First-principles data

Compound; Symmetry; Functional; Result
Fe4Co3Pt; Cmmm, no. 65; DFT (PBE); "volume of the conventional unit cell 194.5 Å³; number of formula units Z 2; volume per atom 12.16 Å³"
La3Sn3Ge2; Cmcm, no. 63; r2SCAN meta-GGA; "volume of the unit cell (32 atoms) 872.0 Å³; volume per atom 27.25 Å³"
perovskite HgTiO3; R-3c, no. 167; DFT (PBE); "unit cell volume (hexagonal axes) 352.5 Å³; number of formula units Z 6; volume per atom 11.75 Å³"
ordered Hf0.625Zr0.375N; P2/m, no. 10; MACE-MPA-0 (machine-learned potential); "unit-cell volume 190.0 Å³; number of atoms in the cell 16"